| formula | space group | theory | hull distance [meV per atom] | cohesive energy per atom [eV atom⁻¹] | DOS at the Fermi level [per eV per atom] | unrenormalized Sommerfeld coefficient γ_0 [mJ/(mol K²)] | density [g/cm3] | E_form (SOC) [eV atom⁻¹] |
|---|---|---|---|---|---|---|---|---|
| HfFeAl intermetallic | Imma | r2SCAN | 9 | 5.26 | 0.53 | 3.72 | 9.24 | -0.395 |